Calculated properties

CoZn2Nb in P4/mmm was studied in DFT-r2SCAN, where its unit-cell volume equals 55.36 Å³ and its number of atoms in the cell equals 4.

Within rev-vdW-DF2, skippenite (Bi2Se2Te) is found to have a unit-cell volume (hexagonal axes, Z = 3) of 461.8 Å³.

Within DFT-PBEsol, gamma-TaNO is found to have a unit-cell volume (Z = 8) of 322.2 Å³.

Within HSEsol, BiCuRb2 in Cmcm is found to have a unit-cell volume (Z = 4) of 590.9 Å³ and a volume per atom of 36.93 Å³.

Within DFT-r2SCAN, Al2Ta3Ti5B8C2 in P63/mmc is found to have a unit-cell volume of 429.2 Å³ and a number of formula units Z of 2.

SnGe7C2 in I-4m2 was studied in vdW-DF3-opt1, where its unit-cell volume equals 383.2 Å³ and its number of formula units Z equals 2.

ZrY2N3 in I4/mmm was studied in HISS, where its unit-cell volume equals 161.2 Å³, its number of atoms in the cell equals 12 and its volume per atom equals 13.44 Å³.

Al8Fe4Y in I4/mmm was studied in DFT-PBEsol, where its unit-cell volume (Z = 2) equals 369.1 Å³.

CsKPtP2 in Cmcm was studied in r2SCAN+rVV10, where its unit-cell volume equals 553.0 Å³, its number of formula units Z equals 4 and its volume per atom equals 27.65 Å³.

Within PET-OMAD-S (machine-learned potential), Hg4Mg2SeS5 in Cm is found to have a unit-cell volume (Z = 2) of 596.3 Å³.

K2Li3AsTe in R-3m was studied in DFT-r2SCAN, where its unit-cell volume (hexagonal axes, 21 atoms) equals 693.4 Å³.

Rb2SrZn2O4 in C2/m was studied in DFT-r2SCAN, where its unit-cell volume equals 321.7 Å³ and its number of formula units Z equals 2.